DFT results

At the the study of a defect (r2SCAN, against HSE06's band edges, with one trapped carrier's self-interaction removed) level, interstitial Na in Ba2Si5N8 (Pmn21) shows a defect formation energy at mid-gap under the most favorable growth conditions of 2.00 eV and a formation energy of the interstitial with the Fermi level at midgap, referenced to the pure element of 1.84 eV. According to r2SCAN meta-GGA, tetragonal scheelite lutetium orthoniobate (under biaxial strain of +0.5% in the (001) plane) has a cell volume per atom of 12.0 Å3/atom. According to r2SCAN meta-GGA, La₂Ag₃Zn₂ (#63) has a worst-axis resistivity scaling figure of merit ρ0 × λ of 29.3 ×10⁻¹⁶ Ω m². At the r2SCAN+rVV10 level, C10H18AgN3O6 (P-1) shows a K/G of 2.62, a longitudinal acoustic velocity of 3.80 km/s, a sound velocity vT (shear mode) of 1.91 km/s, an average sound speed v_avg of 2.14 km/s, a Debye temperature θD of 310 K and a glass limit of κ_lat of 1.0 W/(m K). According to r2SCAN+rVV10, C13H14ClN3O3Pt (P-1) has a nitrogen 2p occupation number per atom of 3.2, an occupied N 2p band center relative to the valence band maximum of -6.54 eV, a hydrogen 1s occupation number per atom of 0.6, an occupied H 1s band center relative to the valence band maximum of -6.76 eV, a platinum 5d occupation number per atom of 8.4 and an occupied Pt 5d band center relative to the valence band maximum of -2.63 eV. At the HSE06 hybrid DFT level, MoCu₃ (#59) shows a calculated energy gap of 0.00 eV. According to r2SCAN meta-GGA, SrLa₂TeO₇ (#14) has a CBM effective mass of 0.71 m₀. At the r2SCAN meta-GGA level, paranatrolite (Na₂Al₂Si₃O₁₀·3H₂O) shows an aluminum 3p occupation number per atom of 0.7, an occupied Al 3p band center relative to the valence band maximum of -3.44 eV, a hydrogen 1s occupation number per atom of 0.4, an occupied H 1s band center relative to the valence band maximum of -6.37 eV, a silicon 3p occupation number per atom of 0.9 and an occupied Si 3p band center relative to the valence band maximum of -4.11 eV. At the r2SCAN meta-GGA level, Ca₂MgSnN (#123) shows a reflectance dip wavelength of 590 nm and a dip reflectivity R_dip of 27 %. At the r2SCAN+rVV10 with HSE06 band edges level, CuZn(110) deposited on fluorite-type CeO₂(111) shows an n-SBH of 0.82 eV. According to HSE06 hybrid DFT, MgCdZn₅S₇ (#160) (remark: without LO-TO splitting) has a highest optical phonon frequency at Γ of 405 cm^-1. According to r2SCAN meta-GGA, Lu₃IrO₇ (#11) has an Ir spin moment magnitude (with SOC) of 0.72 μB.